[r2SCAN+rVV10] NaBiTi2O6 in #146: total magnetic moment per formula unit = 0.00 μB
[r²SCAN] Li2PbGeS3 in R3m: total magnetic moment per formula unit = 0.00 μB